Simulation summary

| Compound | Space group | Case | Method | Remark | Result |
|---|---|---|---|---|---|
| Li2NiMn2AlO8 | C2/m | - | DFT-r2SCAN | - | formation energy per atom -2.21 eV atom⁻¹ |
| ScI3 | R-3 | copper in an interstitial position | r2SCAN+rVV10 with HSE06 band edges | further charges may be stable | luminescence band width at 300 K for capture of a hole by the defect with charge 0 0.34 eV |